Computed values

Crystal & Symmetry & Functional & Result \\
\hline
tetragonal Sn$_{3}$AlNi$_{4}$La$_{2}$ & P-4m2, tetragonal & DFT (r2SCAN) & 5d orbital population per La atom (occupied states) 2.2; occupied La 5d band centre relative to E$_{F}$ -2.33 eV; 4f orbital population per La atom (occupied states) 0.2; occupied La 4f band centre relative to E$_{F}$ -1.60 eV; 3d orbital population per Ni atom (occupied states) 8.9; occupied Ni 3d band centre relative to E$_{F}$ -1.70 eV \\
monoclinic TmCa$_{3}$Sb$_{3}$ & Cc, monoclinic & r2SCAN+rVV10 & 5d orbital population per Tm atom (occupied states) 2.0; 5s orbital population per Sb atom (occupied states) 1.7; Sb 5s-band center vs. VBM (occupied states) -8.96 eV; 5p orbital population per Sb atom (occupied states) 4.6; Sb 5p-band center vs. VBM (occupied states) -2.07 eV \\
Ba3Ge2N2 & P21/m & r2SCAN+rVV10 & 5p orbital population per Ba atom (occupied states) 5.9; occupied Ba 5p band centre relative to E$_{F}$ -13.20 eV; 4s orbital population per Ge atom (occupied states) 1.5; occupied Ge 4s band centre relative to E$_{F}$ -7.92 eV; 4p orbital population per Ge atom (occupied states) 2.7; occupied Ge 4p band centre relative to E$_{F}$ -2.19 eV \\
tetragonal AlIn$_{4}$Ag$_{3}$Ba$_{2}$ & P-4m2, tetragonal & DFT (r2SCAN) & 5p orbital population per In atom (occupied states) 2.5; occupied In 5p band centre relative to E$_{F}$ -2.18 eV; 3p orbital population per Al atom (occupied states) 2.3; occupied Al 3p band centre relative to E$_{F}$ -2.79 eV \\
rhombohedral AmYN$_{2}$ & R-3m, rhombohedral & DFT (r2SCAN) & 2p orbital population per N atom (occupied states) 4.0; occupied N 2p band centre relative to E$_{F}$ -2.78 eV \\
orthorhombic AlScNiO$_{4}$ & Imma, orthorhombic & r2SCAN+U & 3d orbital population per Ni atom (occupied states) 8.2; Ni 3d-band center vs. VBM (occupied states) -2.80 eV; 3d orbital population per Sc atom (occupied states) 1.2; Sc 3d-band center vs. VBM (occupied states) -3.65 eV; 3p orbital population per Al atom (occupied states) 0.7; Al 3p-band center vs. VBM (occupied states) -4.16 eV \\
triclinic C$_{30}$H$_{8}$F$_{10}$N$_{4}$ & P-1, triclinic & r2SCAN+rVV10 & 2p orbital population per C atom (occupied states) 2.4; C 2p-band center vs. VBM (occupied states) -6.14 eV; 1s orbital population per H atom (occupied states) 0.7; H 1s-band center vs. VBM (occupied states) -7.08 eV; 2p orbital population per N atom (occupied states) 3.3; N 2p-band center vs. VBM (occupied states) -5.24 eV \\
monoclinic SnIrTi & Cm, monoclinic & DFT (r2SCAN) & 3d orbital population per Ti atom (occupied states) 2.8; Ti 3d-band center vs. VBM (occupied states) -2.06 eV; 5d orbital population per Ir atom (occupied states) 8.1; Ir 5d-band center vs. VBM (occupied states) -3.18 eV; 5s orbital population per Sn atom (occupied states) 1.4; Sn 5s-band center vs. VBM (occupied states) -8.17 eV \\
trigonal MoV$_{2}$K$_{3}$O$_{8}$ & P-3m1, trigonal & r2SCAN+U & 2p orbital population per O atom (occupied states) 4.9; O 2p-band center vs. VBM (occupied states) -3.52 eV \\
monoclinic ZrCe$_{2}$Rb$_{3}$S$_{6}$ & C2/m, monoclinic & r2SCAN+rVV10 & 4p orbital population per Rb atom (occupied states) 6.0; occupied Rb 4p band centre relative to E$_{F}$ -12.65 eV; 5d orbital population per Ce atom (occupied states) 1.8; 4f orbital population per Ce atom (occupied states) 1.2; occupied Ce 4f band centre relative to E$_{F}$ -0.80 eV; 4d orbital population per Zr atom (occupied states) 2.6 \\
CaYb(CN2)I2 & Cm & r2SCAN+rVV10 & 2p orbital population per N atom (occupied states) 4.0; N 2p-band center vs. VBM (occupied states) -6.62 eV; 5p orbital population per I atom (occupied states) 5.5; I 5p-band center vs. VBM (occupied states) -4.47 eV \\
Pb3Zn3PoO6(PO4)2 & P321 & DFT (r2SCAN) & 6s orbital population per Pb atom (occupied states) 1.9; Pb 6s-band center vs. VBM (occupied states) -4.94 eV; 6p orbital population per Pb atom (occupied states) 0.8; Pb 6p-band center vs. VBM (occupied states) -2.81 eV; 3d orbital population per Zn atom (occupied states) 9.9; Zn 3d-band center vs. VBM (occupied states) -3.94 eV \\
tetragonal BiAu$_{2}$Pd$_{9}$ & P4/mmm, tetragonal & DFT (r2SCAN) & 6p orbital population per Bi atom (occupied states) 2.9; occupied Bi 6p band centre relative to E$_{F}$ -4.60 eV \\
CaSn2 & Cmmm & DFT (r2SCAN) & 5s orbital population per Sn atom (occupied states) 1.7; occupied Sn 5s band centre relative to E$_{F}$ -6.97 eV; 5p orbital population per Sn atom (occupied states) 2.9; occupied Sn 5p band centre relative to E$_{F}$ -2.54 eV \\
tetragonal Ir$_{4}$SrP$_{3}$ & P4/mmm, tetragonal & DFT (r2SCAN) & 5d orbital population per Ir atom (occupied states) 7.9; occupied Ir 5d band centre relative to E$_{F}$ -3.78 eV; 3p orbital population per P atom (occupied states) 3.6; occupied P 3p band centre relative to E$_{F}$ -5.63 eV \\
orthorhombic RhTh & Cmcm, orthorhombic & DFT (r2SCAN) & 6d orbital population per Th atom (occupied states) 2.7; occupied Th 6d band centre relative to E$_{F}$ -2.62 eV; 5f orbital population per Th atom (occupied states) 0.6; occupied Th 5f band centre relative to E$_{F}$ -2.24 eV; 4d orbital population per Rh atom (occupied states) 8.2; occupied Rh 4d band centre relative to E$_{F}$ -2.98 eV \\